DFT results

* Na3AuIn3O8 [#12]: r2SCAN shortest Au–O distance 2.03 Å, shortest In–O distance 2.16 Å, shortest Na–O distance 2.41 Å
* LaAg2O4 [#15]: r2SCAN shortest Ag–O distance 2.01 Å, shortest La–O distance 2.53 Å
* Fe3Ni8 [#12]: r2SCAN shortest Fe–Ni distance 2.46 Å, shortest Ni–Ni bond length 2.46 Å
* Cs3Ag2PuCl9 [#164]: r2SCAN+rVV10 shortest Ag–Cl distance 2.58 Å, shortest Pu–Cl distance 2.62 Å, shortest Cs–Cl distance 3.52 Å
* HfTaCo [#46]: r2SCAN shortest Ta–Co distance 2.59 Å, shortest Hf–Co distance 2.65 Å
* TlZnPuS3 [#63]: r2SCAN+rVV10 shortest Zn–S distance 2.30 Å, shortest Pu–S distance 2.78 Å, shortest Tl–S distance 3.27 Å
* Mn4CoIrSi2 [#115]: r2SCAN shortest Co–Si distance 2.43 Å, shortest Mn–Si distance 2.43 Å, shortest Mn–Mn bond length 2.44 Å, shortest Mn–Ir distance 2.56 Å
* Ti2FeNiIr2Ga2 [#115]: r2SCAN shortest Ti–Fe distance 2.59 Å, shortest Ti–Ir distance 2.59 Å, shortest Fe–Ga distance 2.60 Å, shortest Ir–Ga distance 2.60 Å, shortest Ni–Ga distance 2.60 Å
* MgHg2Br6 [#12]: r2SCAN+rVV10 shortest Hg–Br distance 2.53 Å, shortest Mg–Br distance 2.57 Å
* TlCu2MoCl8 [#2]: r2SCAN+U+rVV10 shortest Cu–Cl distance 2.23 Å, shortest Mo–Cl distance 2.35 Å, shortest Tl–Cl distance 3.17 Å
* Ba2PdIrO6 [#87]: r2SCAN shortest Ir–O distance 1.94 Å, shortest Pd–O distance 2.03 Å, shortest Ba–O distance 2.76 Å
* Zr2NiSi [#11]: r2SCAN shortest Ni–Si distance 2.36 Å, shortest Zr–Ni distance 2.65 Å
* CsFePuCl6 [#5]: r2SCAN+U shortest Fe–Cl distance 2.46 Å, shortest Pu–Cl distance 2.72 Å, shortest Cs–Cl distance 3.48 Å
* BiNi4O8 [#148]: r2SCAN+U shortest Ni–O distance 1.88 Å, shortest Bi–O distance 2.16 Å
* Sc5MnCu4 [#123]: r2SCAN shortest Sc–Cu distance 2.79 Å, shortest Sc–Mn distance 2.94 Å
* Hf2TiAl [#123]: r2SCAN shortest Hf–Al distance 2.98 Å, shortest Hf–Ti distance 2.98 Å
* Na4V2(PO4)3 [Cc]: r2SCAN+U shortest P–O distance 1.53 Å, shortest V–O distance 2.03 Å, shortest Na–O distance 2.38 Å
* Ta6W5Ru [#71]: r2SCAN shortest Ta–Ru distance 2.77 Å, shortest Ta–W distance 2.78 Å
* PbInBr3 [#11]: r2SCAN+rVV10 shortest Pb–Br distance 2.92 Å, shortest In–Br distance 3.14 Å
* ScGaAl [#187]: r2SCAN shortest Ga–Al distance 2.51 Å, shortest Sc–Al distance 2.99 Å
* La2SbS5 [#55]: r2SCAN shortest Sb–S distance 2.62 Å, shortest La–S distance 2.87 Å
* Y2Pt3Zn5 [#36]: r2SCAN shortest Pt–Zn distance 2.53 Å, shortest Zn–Zn bond length 2.57 Å, shortest Y–Pt distance 2.80 Å
* AuCu3-type YIn3: r2SCAN shortest Y–In distance 3.26 Å
* Rb3NaBe2F8 [P-3m1]: r2SCAN shortest Be–F distance 1.51 Å, shortest Na–F distance 2.28 Å, shortest Rb–F distance 2.69 Å